Task: estimate the HSE result for a V_O center in double perovskite Ca₂MgWO₆ (on the 4e position, fractional coordinates 0.26, 0.72, 0.45) (remark: further charges may be stable).
Answer: (2+/1+) defect level above the top of the valence band 3.76 eV, (2+/1+) defect level below the bottom of the conduction band 1.09 eV and (1+/0) defect level above the top of the valence band 4.27 eV

Q: What does r²SCAN give for Sc₃Pt₂Au (space group P4/mmm)?
A: The cell volume per atom is 18.3 Å3/atom.

Task: estimate the r2SCAN shifted to the HSE06 gap+SOC result for Pb₃MgTa₂O₉ (space group P-3m1).
Answer: photon energy hν at the 1 per micron onset of direct absorption 3.33 eV, calculated onset energy in excess of the band gap Eg 0.00 eV, photon energy hν at the 10 per micron onset of direct absorption 4.05 eV, 589 nm absorption coefficient due to k-conserving transitions 0.00 per μm and theoretical maximum power conversion efficiency of a 0.5 μm thick solar cell from direct absorption 2.0 %

Task: estimate the HSE result for AgPaSiO₅ (space group C2/c).
Answer: calculated bandgap energy 4.51 eV

Task: estimate the r2SCAN+rVV10 result for LiAgHgI4 (space group I-4).
Answer: bulk modulus B0 17 GPa

Q: What does HSE give for Ti₂NbNi (space group P4/mmm)?
A: The formation enthalpy is -0.12 eV per atom.

Q: What does r2SCAN with HSE06 band edges give for substitutional Dy on the Sn site in ordered Sn0.75Ge0.25O2 (space group Immm) (site 2a at 0 0 0) (remark: further charges may be stable; 4f levels left out)?
A: The (0/1-) defect level above the top of the valence band is 0.93 eV and the (0/1-) defect level below the bottom of the conduction band is 1.95 eV.

Task: estimate the r2SCAN with HSE06 band edges result for a Mg_Zn center in Mg₅ZnO₆ (space group C2/m) (under the most favorable growth conditions for the defect) (remark: Its formation energy is below zero at every Fermi level, so either the crystal takes up this defect in bulk, or a competing phase that would limit it isn't listed).
Answer: formation energy ΔEf with the Fermi level at the center of the bandgap -0.27 eV

Q: What does r2SCAN with HSE06 band edges give for interstitial O in CsTa3O6(SeO3)2 (space group P-3m1) (in the growth that favours it most) (remark: further charges may be stable)?
A: The formation energy ΔEf with the Fermi level at the center of the bandgap is 2.58 eV.

Task: estimate the r2SCAN+rVV10 with HSE06 band edges result for CuBSe₂(101) [I-42d] on top of ZnO(11-20) [P6₃mc].
Answer: hole barrier from CuBSe₂ into ZnO 1.92 eV and electron barrier from ZnO into CuBSe₂ 1.75 eV

Q: What does r²SCAN give for SrCu₂AgSb₂ (space group P-3m1)?
A: The shortest Cu–Sb bond length is 2.66 angstrom, the shortest Cu–Ag bond length is 2.75 angstrom and the shortest Sr–Sb bond length is 3.33 angstrom.

Q: What does r²SCAN give for L12-ordered CoPt₃?
A: The modulus of rigidity (G) is 96 GPa and the elastic modulus is 255 GPa.

Task: estimate the r2SCAN+rVV10 shifted to the HSE06 gap result for Tl2SnCl2F2 (space group I4/mmm).
Answer: static index of refraction (electronic only) 2.16, high-frequency relative permittivity 4.66, refractive index n (λ = 589 nm) 2.33, Δn(λ → ∞) 0.188, optical anisotropy Δn (589 nm) 0.223 and photon energy hν at the 1 per micron onset of direct absorption 2.67 eV

Q: What does r²SCAN give for Ba₂ZrPbO₆ (space group Fm-3m) (+0.5% [111] uniaxial strain)?
A: The minimum optical phonon frequency ω_min at the Γ point (imaginary modes negative) is -78.92 cm^-1, the orientationally averaged electronic relative permittivity εr,∞ is 4.736, the isotropically averaged refractive index n(λ → ∞) is 2.176 and the double refraction (ne − no) is 0.005.

Q: What does r2SCAN+U give for MnGa₂SbO₈ (space group Cmmm)?
A: The local magnetic moment on Mn is 2.56 μB.

Q: What does r²SCAN give for Sc2Pt2GeSi3 (space group Cm)?
A: The CIELAB lightness L* is 78, the CIELAB a* (+ red, − green) is 0.00, the color parameter b* is 0.00 and the colour coordinate C* (CIELAB) is 0.00.